{"formula": "Co6ZnAs4", "sg": "P-6m2", "xc": "r2SCAN meta-GGA", "Co 3d PDOS at E_F (states/eV/Co atom)": 0.58, "Zn 3d PDOS at E_F (states/eV/Zn atom)": 0.008, "As 4s PDOS at E_F (states/eV/As atom)": 0.026, "As 4p PDOS at E_F (states/eV/As atom)": 0.18}
{"formula": "Gd7O12", "sg": "R-3", "xc": "r2SCAN meta-GGA", "Gd 5d PDOS at E_F (states/eV/Gd atom)": 0.043, "Gd 4f PDOS at E_F (states/eV/Gd atom)": 0.14, "O 2p PDOS at E_F (states/eV/O atom)": 0.66}
{"formula": "Ti4Ta2In3C3", "sg": "C2/c", "xc": "r2SCAN meta-GGA", "Ti 3d PDOS at E_F (states/eV/Ti atom)": 0.79, "Ta 5d PDOS at E_F (states/eV/Ta atom)": 0.62, "In 5s PDOS at E_F (states/eV/In atom)": 0.013, "In 5p PDOS at E_F (states/eV/In atom)": 0.11, "C 2p PDOS at E_F (states/eV/C atom)": 0.028}
{"formula": "Ti2VCuN", "sg": "P4/mmm", "xc": "r2SCAN meta-GGA", "Ti 3d PDOS at E_F (states/eV/Ti atom)": 0.83, "V 3d PDOS at E_F (states/eV/V atom)": 0.58, "Cu 3d PDOS at E_F (states/eV/Cu atom)": 0.17, "N 2p PDOS at E_F (states/eV/N atom)": 0.031}
{"formula": "BaIr4Si4", "sg": "I4/m", "xc": "r2SCAN meta-GGA", "Ba 5d PDOS at E_F (states/eV/Ba atom)": 0.33, "Ir 5d PDOS at E_F (states/eV/Ir atom)": 0.49, "Si 3p PDOS at E_F (states/eV/Si atom)": 0.17}
{"formula": "Ti4FeCo5", "sg": "P4/mmm", "xc": "r2SCAN meta-GGA", "Ti 3d PDOS at E_F (states/eV/Ti atom)": 0.72, "Fe 3d PDOS at E_F (states/eV/Fe atom)": 0.19, "Co 3d PDOS at E_F (states/eV/Co atom)": 0.16}
{"formula": "Ca2Mg3Si4", "sg": "C2/m", "xc": "r2SCAN meta-GGA", "Ca 3d PDOS at E_F (states/eV/Ca atom)": 0.38, "Si 3p PDOS at E_F (states/eV/Si atom)": 0.19}
{"formula": "V2Pt9In", "sg": "P4/mmm", "xc": "r2SCAN meta-GGA", "V 3d PDOS at E_F (states/eV/V atom)": 0.66, "Pt 5d PDOS at E_F (states/eV/Pt atom)": 0.59, "In 5s PDOS at E_F (states/eV/In atom)": 0.017, "In 5p PDOS at E_F (states/eV/In atom)": 0.070}
{"formula": "Sr4PdPt", "sg": "I41/amd", "xc": "r2SCAN meta-GGA", "Sr 4d PDOS at E_F (states/eV/Sr atom)": 0.13, "Pd 4d PDOS at E_F (states/eV/Pd atom)": 0.017, "Pt 5d PDOS at E_F (states/eV/Pt atom)": 0.022}
{"formula": "VWNi6", "sg": "Pmm2", "xc": "r2SCAN meta-GGA", "V 3d PDOS at E_F (states/eV/V atom)": 1.04, "W 5d PDOS at E_F (states/eV/W atom)": 0.66, "Ni 3d PDOS at E_F (states/eV/Ni atom)": 0.48}
{"formula": "Ba2AsSe5", "sg": "Cm", "xc": "r2SCAN+rVV10", "Ba 5d PDOS at E_F (states/eV/Ba atom)": 0.054, "As 4s PDOS at E_F (states/eV/As atom)": 0.11, "As 4p PDOS at E_F (states/eV/As atom)": 0.16, "Se 4p PDOS at E_F (states/eV/Se atom)": 0.25}
{"formula": "Ti3CBi", "sg": "Cmcm", "xc": "r2SCAN meta-GGA", "Ti 3d PDOS at E_F (states/eV/Ti atom)": 0.85, "C 2p PDOS at E_F (states/eV/C atom)": 0.030, "Bi 6s PDOS at E_F (states/eV/Bi atom)": 0.008, "Bi 6p PDOS at E_F (states/eV/Bi atom)": 0.16}
{"formula": "EuIr2B2", "sg": "Fddd", "xc": "r2SCAN meta-GGA", "Eu 5d PDOS at E_F (states/eV/Eu atom)": 0.15, "Eu 4f PDOS at E_F (states/eV/Eu atom)": 1.09, "Ir 5d PDOS at E_F (states/eV/Ir atom)": 0.14, "B 2p PDOS at E_F (states/eV/B atom)": 0.093}
{"formula": "ordered Ba0.5Ca0.5Sn3", "sg": "P-6m2", "xc": "r2SCAN meta-GGA", "Ba 5d PDOS at E_F (states/eV/Ba atom)": 0.26, "Ca 3d PDOS at E_F (states/eV/Ca atom)": 0.24, "Sn 5s PDOS at E_F (states/eV/Sn atom)": 0.061, "Sn 5p PDOS at E_F (states/eV/Sn atom)": 0.33}
{"formula": "LaAg2Zn3", "sg": "Cmcm", "xc": "r2SCAN meta-GGA", "La 5d PDOS at E_F (states/eV/La atom)": 1.32, "La 4f PDOS at E_F (states/eV/La atom)": 0.15, "Ag 4d PDOS at E_F (states/eV/Ag atom)": 0.054, "Zn 3d PDOS at E_F (states/eV/Zn atom)": 0.008}
{"formula": "Sc6Co2Al", "sg": "Immm", "xc": "r2SCAN meta-GGA", "Sc 3d PDOS at E_F (states/eV/Sc atom)": 0.87, "Co 3d PDOS at E_F (states/eV/Co atom)": 0.47, "Al 3p PDOS at E_F (states/eV/Al atom)": 0.25}
{"formula": "BaYPt", "sg": "P4/nmm", "xc": "r2SCAN meta-GGA", "Ba 5d PDOS at E_F (states/eV/Ba atom)": 1.33, "Y 4d PDOS at E_F (states/eV/Y atom)": 1.42, "Pt 5d PDOS at E_F (states/eV/Pt atom)": 0.17}
{"formula": "VTeSe4", "sg": "P-1", "xc": "r2SCAN+rVV10", "V 3d PDOS at E_F (states/eV/V atom)": 0.27, "Te 5s PDOS at E_F (states/eV/Te atom)": 0.005, "Te 5p PDOS at E_F (states/eV/Te atom)": 0.41, "Se 4p PDOS at E_F (states/eV/Se atom)": 0.13}
{"formula": "AgAl6", "sg": "R-3m", "xc": "r2SCAN meta-GGA", "Ag 4d PDOS at E_F (states/eV/Ag atom)": 0.047, "Al 3p PDOS at E_F (states/eV/Al atom)": 0.23}
{"formula": "Ca2RhIrSn4", "sg": "Amm2", "xc": "r2SCAN meta-GGA", "Ca 3d PDOS at E_F (states/eV/Ca atom)": 0.26, "Rh 4d PDOS at E_F (states/eV/Rh atom)": 0.33, "Ir 5d PDOS at E_F (states/eV/Ir atom)": 0.35, "Sn 5s PDOS at E_F (states/eV/Sn atom)": 0.040, "Sn 5p PDOS at E_F (states/eV/Sn atom)": 0.29}
{"formula": "BaPdZn2", "sg": "Cmcm", "xc": "r2SCAN meta-GGA", "Ba 5d PDOS at E_F (states/eV/Ba atom)": 0.71, "Pd 4d PDOS at E_F (states/eV/Pd atom)": 0.13, "Zn 3d PDOS at E_F (states/eV/Zn atom)": 0.006}
{"formula": "Pd6Cu5Ge", "sg": "Cmmm", "xc": "r2SCAN meta-GGA", "Pd 4d PDOS at E_F (states/eV/Pd atom)": 0.14, "Cu 3d PDOS at E_F (states/eV/Cu atom)": 0.092, "Ge 4s PDOS at E_F (states/eV/Ge atom)": 0.044, "Ge 4p PDOS at E_F (states/eV/Ge atom)": 0.32}
{"formula": "InRh4Te8", "sg": "F-43m", "xc": "r2SCAN+rVV10", "In 5s PDOS at E_F (states/eV/In atom)": 0.003, "In 5p PDOS at E_F (states/eV/In atom)": 0.12, "Rh 4d PDOS at E_F (states/eV/Rh atom)": 0.33, "Te 5s PDOS at E_F (states/eV/Te atom)": 0.012, "Te 5p PDOS at E_F (states/eV/Te atom)": 0.61}
{"formula": "FePd2Pt6", "sg": "P42/mnm", "xc": "r2SCAN meta-GGA", "Fe 3d PDOS at E_F (states/eV/Fe atom)": 0.25, "Pd 4d PDOS at E_F (states/eV/Pd atom)": 0.78, "Pt 5d PDOS at E_F (states/eV/Pt atom)": 0.85}